{"formula": "C15H11F2NO", "sg": "P-1", "xc": "r²SCAN+rVV10", "conduction-band effective mass 3° off the ac-plane normal [mₑ]": 3.9, "electron effective mass along a direction 11° from [100] [mₑ]": 6.9, "m_e* at 11° from the ab-plane normal [mₑ]": 20}